- Mg$_{2}$PtGe [No. 194]: r2SCAN unit-cell volume 140.8 Å³, number of atoms in the cell 8
- Pb$_{2}$HfTiO$_{6}$ [No. 87]: PBE cell volume (20 atoms) 266.7 Å³
- TlNbS$_{2}$ [No. 187]: r2SCAN unit cell volume (4 atoms) 83.04 Å³
- MnNi$_{2}$Ge$_{3}$ [No. 65]: r2SCAN unit cell volume (12 atoms) 175.4 Å³
- Ni$_{2}$AuCu [No. 123]: r2SCAN volume of the conventional unit cell (4 atoms) 49.99 Å³
- LiOsSi [No. 62]: r2SCAN conventional cell volume 163.1 Å³, number of formula units Z 4
- Sr$_{3}$VN$_{3}$ [No. 63]: r2SCAN volume of the unit cell 525.3 Å³, number of formula units Z 4
- RbAlP [No. 12]: PBEsol unit cell volume 302.4 Å³, number of formula units Z 4
- V$_{2}$IrC [No. 160]: HSE06 volume of the conventional unit cell (hexagonal axes, Z = 3) 133.8 Å³
- CoPdSn2 [P-3m1]: vdW-DF volume of the unit cell 80.84 Å³, number of formula units Z 1
- Ta$_{5}$Mo$_{2}$ [No. 139]: PET-OMAD-S (machine-learned potential) cell volume 236.4 Å³, number of formula units Z 2
- Ni$_{2}$PI [No. 166]: PBEsol conventional cell volume (hexagonal axes, Z = 3) 186.9 Å³
- LaIrSiN [P4/nmm]: HSE06 unit cell volume 131.2 Å³, number of formula units Z 2
- rock-salt HfN [Fm-3m]: PBE volume of the conventional unit cell 93.21 Å³, number of formula units Z 4
- AgBiF$_{4}$ [No. 141]: PBEsol volume of the unit cell (Z = 4) 360.3 Å³
- BaIr$_{2}$Ge$_{2}$ [No. 139]: r2SCAN volume of the unit cell 214.0 Å³, number of formula units Z 2